Calculations on tetragonal Al2Cu4TiHf (P4/mmm) with r²SCAN yield an imaginary dielectric function ε2 (interband only) at 0.5 eV of 8.4, an imaginary dielectric function ε2 (interband only) at 0.75 eV of 10, an imaginary dielectric function ε2 (interband only) at 1 eV of 15, an imaginary dielectric function ε2 (interband only) at 1.25 eV of 20, an imaginary dielectric function ε2 (interband only) at 1.5 eV of 22 and an imaginary dielectric function ε2 (interband only) at 2 eV of 13.

With r2SCAN+rVV10, we obtain for CsRbAl2Te4 (C2/c) a mass density of 4.25 g/cc, a formation energy ΔEcp relative to the most competing phases of 4 meV/atom and a cohesion energy of 3.38 eV atom⁻¹.

With r²SCAN, we obtain for tetragonal Pd2HfLi2 (I4/mmm) an imaginary dielectric function ε2 (interband only) at 0.5 eV of 28, an imaginary dielectric function ε2 (interband only) at 0.75 eV of 29, an imaginary dielectric function ε2 (interband only) at 1 eV of 31, an imaginary dielectric function ε2 (interband only) at 1.25 eV of 22, an imaginary dielectric function ε2 (interband only) at 1.5 eV of 14 and an imaginary dielectric function ε2 (interband only) at 2 eV of 11.

With r2SCAN+rVV10, we obtain for triclinic C18H14FNO3S (P-1) an average C Bader charge of 0.08 e, an average H Bader charge of 0.11 e, an average O Bader charge of -1.32 e, an average N Bader charge of -1.42 e, an average S Bader charge of 3.20 e and an average F Bader charge of -0.69 e.

With HSE06, we obtain for orthorhombic TaAgK2S4 (Fddd) a calculated direct gap Eg^dir of 3.41 eV, a calculated Eg^SOC of 3.40 eV and a calculated minimum direct band gap with spin-orbit coupling of 3.40 eV.

With GGA-PBEsol, we obtain for trigonal AlIn5As2Sb4 (P3m1) a frequency of the lowest Γ-point optical mode (negative values denote imaginary frequencies) of 23.31 cm^-1.

Calculations on antisite S on the Zn sublattice (S_Zn) in zinc-blende ZnS (F-43m) with HSE06 yield a (2-/-) charge transition level above the VBM of 2.37 eV and a (2-/-) charge transition level below the CBM of 1.00 eV.

With r²SCAN, we obtain for monoclinic Rh3SrP3 (C2/m) a DOS(EF) of 0.37 per eV per atom.

Calculations on Cs3NaBe2H8 (P-3m1) with r²SCAN yield an ab-plane effective electron mass of 0.89 mₑ and an electron m* (∥ c) of 0.61 mₑ.

Calculations on Ti-site Ta (Ta_Ti) (3-fold site) in rhombohedral Al2Ti3Hf2C3 (R-3m) (1 in 12) with r²SCAN yield a lattice parameter along the a axis of 3.160 Å, a c of 49.40 Å, an average bond length at the dopant site (3 nearest neighbors) of 2.156 Å and a volume change per atom of 0.049 %.

Calculations on cubic RhNiF6 (Fm-3m) with r2SCAN+U yield an energy above the ground-state hull of 74 meV/atom and a mass density of 3.88 g/cc.

With r2SCAN+rVV10, we obtain for Sr4TeS3 (R-3m) a Sr-projected mean phonon frequency of 119 cm^-1, a Te-projected mean phonon frequency of 100 cm^-1 and a S-projected mean phonon frequency of 194 cm^-1.

Calculations on orthorhombic Al8Fe2La (Pbam) with r²SCAN yield a C44 of 89.0 GPa, a C55 of 81.7 GPa and a C66 of 69.1 GPa.

With r²SCAN, we obtain for tetragonal ZnAu6Sr (P4/mmm) an imaginary dielectric function ε2 (interband only) at 0.5 eV of 62, an imaginary dielectric function ε2 (interband only) at 0.75 eV of 56, an imaginary dielectric function ε2 (interband only) at 1 eV of 45, an imaginary dielectric function ε2 (interband only) at 1.25 eV of 29, an imaginary dielectric function ε2 (interband only) at 1.5 eV of 19 and an imaginary dielectric function ε2 (interband only) at 2 eV of 9.2.

With r²SCAN, we obtain for trigonal Sn2In6Sr (P-3m1) an absorption cross section per particle volume (C_abs/V) for a small sphere immersed in water, 400 to 700 nm of 7.0 μm²/μm³ and an absorption cross section per particle volume (C_abs/V) for a small sphere immersed in water, 700 to 1350 nm of 1.8 μm²/μm³.

With r2SCAN+rVV10, we obtain for monoclinic VKBr2F4 (C2/m) a closest V–F contact distance of 1.79 Å, a closest V–Br contact distance of 2.43 Å and a closest K–F contact distance of 2.75 Å.